Computed values

When CuInSe4Si (I-4, No. 82) is calculated with PET-MAD-S 1.6 (machine-learned potential), the cell volume V (Z = 2) is 353.3 Å³.

When NaLiZnSnSe4 (Pc) is calculated with PET-OMat-S (machine-learned potential), the unit cell volume is 447.4 Å³, the number of formula units Z is 2 and the volume per atom is 27.96 Å³.

We ran r²SCAN on Ag2BaS2Se2Sn (C2, No. 5) and found that its cell volume V (Z = 2) is 431.8 Å³.

We ran OFR2 on NbAu (Pmma) and found that its conventional cell volume (Z = 2) is 67.92 Å³.

We ran r²SCAN on CaP4Rh3Ru3 (P-6m2, No. 187) and found that its unit cell volume is 153.2 Å³ and its number of atoms in the cell is 11.

When Ba2CdHgO4 (P4/mmm, No. 123) is calculated with GGA-PBEsol, the conventional cell volume is 163.7 Å³, the number of atoms in the cell is 8 and the volume per atom is 20.46 Å³.

When GeHfIr (P-6m2, No. 187) is calculated with HSE, the unit cell volume (3 atoms) is 49.21 Å³ and the volume per atom is 16.40 Å³.

We ran PET-MAD-S 1.6+D3(BJ) (machine-learned potential) on Br4Ti (C2/c, No. 15) and found that its conventional cell volume (Z = 4) is 590.8 Å³.